Simulation summary

Ni3P (trinickel phosphide) (P42/n) | DFT-r2SCAN | energy above hull 16 meV/atom | cohesive energy 4.76 eV/atom | states at Fermi level 0.57 per eV per atom | unenhanced Sommerfeld coefficient 5.32 mJ/(mol K²) | density 8.06 g/cm³; vs measured: Ni3P (I-4): Sommerfeld coefficient = 5.76 mJ/(mol K²) (single crystal), density = 7.833 g/cm³ (x-ray)
LiYbNb2O6F (I-4m2) | DFT-r2SCAN | energy above hull 90 meV/atom | cohesive energy 6.19 eV/atom | states at Fermi level 0.51 per eV per atom | unenhanced Sommerfeld coefficient 13.1 mJ/(mol K²) | density 5.51 g/cm³ | formation energy with spin-orbit coupling -3.062 eV/atom
LaCu3O4 (Pm-3n) | DFT-r2SCAN | energy above hull 65 meV/atom | cohesive energy 4.95 eV/atom | states at Fermi level 0.34 per eV per atom | unenhanced Sommerfeld coefficient 6.40 mJ/(mol K²) | density 6.89 g/cm³
V2GeC (R3m) | DFT-r2SCAN | energy above hull 34 meV/atom | cohesive energy 5.71 eV/atom | states at Fermi level 0.62 per eV per atom | unenhanced Sommerfeld coefficient 5.84 mJ/(mol K²) | density 6.62 g/cm³; vs measured: V2GeC (MAX phase, P63/mmc): Sommerfeld coefficient = 19 mJ/(mol K²) (low-temperature heat capacity); V2GeC (P63/mmc): density = 6.5 g/cm³
Ca2Ag4In3 (Cmce) | DFT-r2SCAN | energy above hull 45 meV/atom | cohesive energy 2.84 eV/atom | states at Fermi level 0.39 per eV per atom | unenhanced Sommerfeld coefficient 8.28 mJ/(mol K²) | density 6.88 g/cm³
La8Ge5Si (I-4) | DFT-r2SCAN | energy above hull 0.0 meV/atom | cohesive energy 4.90 eV/atom | states at Fermi level 0.02 per eV per atom | unenhanced Sommerfeld coefficient 0.7 mJ/(mol K²) | density 6.03 g/cm³
Co2Pd9Cu (P4/mmm) | DFT-r2SCAN | energy above hull 26 meV/atom | cohesive energy 4.20 eV/atom | states at Fermi level 0.94 per eV per atom | unenhanced Sommerfeld coefficient 26.6 mJ/(mol K²) | density 11.09 g/cm³
PtBi4 (C2/c) | r²SCAN+rVV10 | energy above hull 81 meV/atom | cohesive energy 3.35 eV/atom | states at Fermi level 0.35 per eV per atom | unenhanced Sommerfeld coefficient 4.15 mJ/(mol K²) | density 11.2 g/cm³ | formation energy with spin-orbit coupling -0.047 eV/atom
Sc8IrPd2 (C2/m) | DFT-r2SCAN | energy above hull 18 meV/atom | cohesive energy 4.92 eV/atom | states at Fermi level 0.80 per eV per atom | unenhanced Sommerfeld coefficient 20.8 mJ/(mol K²) | density 5.57 g/cm³ | formation energy with spin-orbit coupling -0.597 eV/atom
RbLiCmO3 (Cmcm) | DFT-r2SCAN | energy above hull 0.0 meV/atom | cohesive energy 4.82 eV/atom | states at Fermi level 0.24 per eV per atom | unenhanced Sommerfeld coefficient 0.69 ×10⁻⁴ k_B/K per atom | density 6.67 g/cm³ | net moment 6 μB per formula unit
Hf2Pd4Cu3 (C2/m) | DFT-r2SCAN | energy above hull 74 meV/atom | cohesive energy 5.06 eV/atom | states at Fermi level 0.44 per eV per atom | unenhanced Sommerfeld coefficient 9.36 mJ/(mol K²) | density 12.05 g/cm³ | formation energy with spin-orbit coupling -0.529 eV/atom
V15Al (Pm-3m) | DFT-r2SCAN | energy above hull 17 meV/atom | cohesive energy 4.66 eV/atom | states at Fermi level 1.01 per eV per atom | unenhanced Sommerfeld coefficient 38.1 mJ/(mol K²) | density 6.07 g/cm³
YSc2Ru2 (P4/mbm) | DFT-r2SCAN | energy above hull 112 meV/atom | cohesive energy 5.34 eV/atom | states at Fermi level 0.43 per eV per atom | unenhanced Sommerfeld coefficient 5.10 mJ/(mol K²) | density 6.55 g/cm³
ScVRu2 (P4/mmm) | DFT-r2SCAN | energy above hull 47 meV/atom | cohesive energy 5.80 eV/atom | states at Fermi level 0.42 per eV per atom | unenhanced Sommerfeld coefficient 3.92 mJ/(mol K²) | density 8.45 g/cm³
Ti2Rh3Ir3 (Pmmm) | DFT-r2SCAN | energy above hull 1 meV/atom | cohesive energy 6.61 eV/atom | states at Fermi level 0.71 per eV per atom | unenhanced Sommerfeld coefficient 13.44 mJ/(mol K²) | density 14.43 g/cm³ | formation energy with spin-orbit coupling -0.730 eV/atom
BaMg2PtZn (I4mm) | DFT-r2SCAN | energy above hull 53 meV/atom | cohesive energy 3.02 eV/atom | states at Fermi level 0.50 per eV per atom | unenhanced Sommerfeld coefficient 5.85 mJ/(mol K²) | density 6.11 g/cm³ | formation energy with spin-orbit coupling -0.479 eV/atom
Mn3Fe2RhAs3 (Amm2) | DFT-r2SCAN | energy above hull 57 meV/atom | cohesive energy 3.99 eV/atom | states at Fermi level 0.38 per eV per atom | unenhanced Sommerfeld coefficient 8.01 mJ/(mol K²) | density 8.00 g/cm³
TaAuAl (I4mm) | DFT-r2SCAN | energy above hull 86 meV/atom | cohesive energy 5.25 eV/atom | states at Fermi level 0.56 per eV per atom | unenhanced Sommerfeld coefficient 3.99 mJ/(mol K²) | density 13.62 g/cm³ | formation energy with spin-orbit coupling -0.276 eV/atom
SrMg2Si2 (P21/m) | DFT-r2SCAN | energy above hull 44 meV/atom | cohesive energy 3.25 eV/atom | states at Fermi level 0.15 per eV per atom | unenhanced Sommerfeld coefficient 1.75 mJ/(mol K²) | density 2.79 g/cm³
La3FeAl3Si2 (P-62m) | DFT-r2SCAN | energy above hull 88 meV/atom | cohesive energy 4.60 eV/atom | states at Fermi level 0.32 per eV per atom | unenhanced Sommerfeld coefficient 6.84 mJ/(mol K²) | density 5.10 g/cm³
BaCu3P3 (Pm-3n) | DFT-r2SCAN | energy above hull 68 meV/atom | cohesive energy 3.88 eV/atom | states at Fermi level 0.45 per eV per atom | unenhanced Sommerfeld coefficient 7.42 mJ/(mol K²) | density 5.30 g/cm³
PtAsSe (P213) | DFT-r2SCAN | energy above hull 91 meV/atom | cohesive energy 4.13 eV/atom | states at Fermi level 0.52 per eV per atom | unenhanced Sommerfeld coefficient 3.69 mJ/(mol K²) | density 10.02 g/cm³ | formation energy with spin-orbit coupling -0.415 eV/atom
FePt6Cu2 (P42/mnm) | DFT-r2SCAN | energy above hull 12 meV/atom | cohesive energy 5.39 eV/atom | states at Fermi level 0.52 per eV per atom | unenhanced Sommerfeld coefficient 10.98 mJ/(mol K²) | density 17.57 g/cm³ | formation energy with spin-orbit coupling -0.198 eV/atom
NbNiRu (Amm2) | DFT-r2SCAN | energy above hull 51 meV/atom | cohesive energy 6.03 eV/atom | states at Fermi level 0.76 per eV per atom | unenhanced Sommerfeld coefficient 5.34 mJ/(mol K²) | density 10.09 g/cm³